First-principles data

Compound  Symmetry  Theory  Remark  Bulk/shear modulus ratio  Longitudinal sound velocity [km s⁻¹]  Transverse elastic wave velocity vt [km s⁻¹]  Average sound speed v_avg [km s⁻¹]  Debye characteristic temperature [K]  Amorphous limit of the lattice thermal conductivity [W m-1 K-1]  measured
monoclinic Pd8CuSi2  C2/m, No. 12  DFT (r2SCAN)  metallic, and in good metals electrons carry most of the heat  4.14  4.62  1.98  2.23  273  0.80  -
Sr2CuAl7  P-4m2  DFT (r2SCAN)  metallic, and in good metals electrons carry most of the heat  1.73  5.71  3.27  3.63  390  0.89  -
triclinic La3MgTi4O12  P1, No. 1  r2SCAN+U  -  2.28  6.87  3.62  4.04  525  1.5  -
orthorhombic Ca3Ag2In9  Immm, No. 71  DFT (r2SCAN)  metallic, and in good metals electrons carry most of the heat  2.09  3.58  1.93  2.16  220  0.49  -
orthorhombic Rb2Zn5As4  Cmcm, No. 63  DFT (r2SCAN)  -  1.59  4.13  2.41  2.68  284  0.63  -
tetragonal Sc4MoSi3  I4/mcm, No. 140  DFT (r2SCAN)  metallic, and in good metals electrons carry most of the heat  2.07  6.73  3.65  4.07  464  1.1  -
PbZrO3  Pbam  DFT (r2SCAN)  -  1.80  5.22  2.95  3.28  401  1.0  -
cubic ordered Mg0.5Zn0.5InF3  Fm-3m, No. 225  DFT (r2SCAN)  -  2.44  4.91  2.53  2.83  352  0.97  -
rhombohedral Au2BiTe  R-3m, No. 166  r2SCAN+rVV10  metallic, and in good metals electrons carry most of the heat  4.82  3.02  1.22  1.38  142  0.36  -
CaCu5-type ThNi5  -  DFT (r2SCAN)  metallic, and in good metals electrons carry most of the heat  2.44  5.02  2.59  2.90  360  0.99  Debye temperature = 365.5 K (Haucke compound, polycrystal, calorimetric, low-temperature calorimetry)
monoclinic BaGeS3  P21/c, No. 14  r2SCAN+rVV10  -  2.48  3.77  1.93  2.17  221  0.50  -
monoclinic Sr2Mg3Si4  C2/m, No. 12  DFT (r2SCAN)  metallic, and in good metals electrons carry most of the heat  1.40  6.10  3.69  4.08  428  0.93  -
triclinic BaAgF6  P-1, No. 2  DFT (r2SCAN)  -  1.92  3.72  2.06  2.30  281  0.74  -
hexagonal Y3MnIn3Ge2  P-62m, No. 189  DFT (r2SCAN)  metallic, and in good metals electrons carry most of the heat  1.60  4.56  2.66  2.95  312  0.69  -
Ti6NbSn  Amm2  DFT (r2SCAN)  metallic, and in good metals electrons carry most of the heat  2.64  5.42  2.72  3.05  348  0.89  -
monoclinic MnIr5  Cm, No. 8  DFT (r2SCAN)  metallic, and in good metals electrons carry most of the heat  2.12  5.00  2.69  3.01  371  0.99  -
tetragonal CaPd8Al4  I4/mmm, No. 139  DFT (r2SCAN)  metallic, and in good metals electrons carry most of the heat  2.77  5.10  2.52  2.82  336  0.90  -
monoclinic ZrMo5  C2/m, No. 12  DFT (r2SCAN)  metallic, and in good metals electrons carry most of the heat  2.30  6.12  3.21  3.59  420  1.1  -
Sr2Bi2O2S3  C2/m  DFT (r2SCAN)  -  1.99  3.75  2.06  2.29  240  0.54  -
monoclinic RbC3O3  C2/m, No. 12  DFT (r2SCAN)  -  2.64  3.60  1.81  2.03  251  0.69  -
orthorhombic BiInO3  Pnma, No. 62  DFT (r2SCAN)  -  2.46  5.05  2.59  2.90  361  0.99  -
monoclinic ZnVMoO4  C2/c, No. 15  r2SCAN+U  -  3.12  6.63  3.14  3.53  469  1.4  -
orthorhombic CaY2Zn4Si4  Immm, No. 71  DFT (r2SCAN)  metallic, and in good metals electrons carry most of the heat  1.54  5.79  3.42  3.79  425  1.0  -
monoclinic WCoPt6  C2/m, No. 12  DFT (r2SCAN)  metallic, and in good metals electrons carry most of the heat  2.65  4.52  2.26  2.54  307  0.83  -
tetragonal Sc2PtSi2  P4/mbm, No. 127  DFT (r2SCAN)  metallic, and in good metals electrons carry most of the heat  1.57  6.21  3.64  4.04  470  1.1  -
monoclinic ZnMoO4  P21/c, No. 14  DFT (r2SCAN)  -  2.28  4.37  2.30  2.57  318  0.86  -
rhombohedral Ca2PtAl3  R-3m, No. 166  DFT (r2SCAN)  metallic, and in good metals electrons carry most of the heat  1.48  5.61  3.34  3.70  408  0.94  -
NaLaTiO4  P4/nmm  DFT (r2SCAN)  -  2.23  6.32  3.35  3.75  472  1.3  -
tetragonal Ti2CoIr2CuIn2  P-4m2, No. 115  DFT (r2SCAN)  metallic, and in good metals electrons carry most of the heat  3.20  4.77  2.24  2.52  302  0.84  -
cubic V6AuAl  Pm-3, No. 200  DFT (r2SCAN)  metallic, and in good metals electrons carry most of the heat  1.83  5.63  3.17  3.52  432  1.1  -
orthorhombic Fe2CoPd3  Cmmm, No. 65  DFT (r2SCAN)  metallic, and in good metals electrons carry most of the heat  2.66  5.18  2.59  2.91  363  1.0  -
monoclinic Ba2CoO4  P21/c, No. 14  r2SCAN+U  -  2.06  4.38  2.37  2.65  307  0.77  -